With r²SCAN, we obtain for orthorhombic ReAlSi (Fdd2) a volume of the conventional unit cell of 322.1 Å³ and a number of atoms in the cell of 24. Calculations on FeB-type thorium monosilicide with BEEF-vdW yield a unit-cell volume of 194.1 Å³ and a number of formula units Z of 4. Calculations on hexagonal BaIr2 (P6/mmm) with r2SCAN+rVV10 yield a unit-cell volume of 76.56 Å³, a number of atoms in the cell of 3 and a volume per atom of 25.52 Å³. Calculations on ZrNbTa2Ge2 (P4mm) with MACE-MPA-0 (machine-learned potential) yield a conventional cell volume of 108.6 Å³ and a number of formula units Z of 1. With r²SCAN, we obtain for tetragonal Ta3W4 (I4/mmm) a unit-cell volume (14 atoms) of 233.4 Å³ and a volume per atom of 16.67 Å³. Calculations on SrMgO2 (P3121) with vdW-DF3-opt2 yield a unit-cell volume (Z = 3) of 184.3 Å³ and a volume per atom of 15.36 Å³. With r²SCAN, we obtain for Fe2Se3 (Imm2) a unit-cell volume of 244.9 Å³ and a number of formula units Z of 2. With PBE+D4, we obtain for monoclinic As2SeS2 (Cm) a unit cell volume of 426.2 Å³ and a number of formula units Z of 4. With r²SCAN, we obtain for tetragonal NbRh2Be (P4/mmm) a unit cell volume (4 atoms) of 52.56 Å³. With r2SCAN+U+rVV10, we obtain for monoclinic KTlCo2Cl6 (C2/c) a unit-cell volume (40 atoms) of 1134 Å³ and a volume per atom of 28.35 Å³. Calculations on Cs2PtCr2S4 (Cmme) with PBE yield a cell volume (Z = 4) of 1003 Å³. With optB86b-vdW, we obtain for tetragonal Zr2RuIn (P4/mmm) a cell volume V of 78.83 Å³ and a number of atoms in the cell of 4.